Cr3C2 [Cmcm], wavelength: 633, thickness: 10
functional: PBEsol, for the best-conducting or the mean polarisation
energy of the lowest plasmon for the best-conducting or the mean polarisation: 12.11 eV